DFT results

Compound  Symmetry  Functional  Contrast of the reflectance between polarisations at 633 nm [points]  Redness a* less yellowness b*
BaLaPd2O4  P4/mmm  r2SCAN  6  -4.0